DFT results

Pm-3m LaPb3(110) on Fm-3m CaO(100), fit 2
functional: r²SCAN+rVV10
remark: this method failed a lab check: work of separation
work of separation: 0.747 J/m²

monoclinic ordered Ba0.75Sr0.25CuSb (space group #12)
functional: rev-vdW-DF2
remark: doubtful: it includes the strain energy of another functional's geometry
formation energy: -0.69 eV/atom

CaNi2B2 (space group C2/c)
functional: r²SCAN
volume: 12.1 Å³/atom

orthorhombic GeSbTe (space group #52), ultrathin sheet, 2-layer-thick film
functional: rVV10
electron effective mass: 0.30 m_e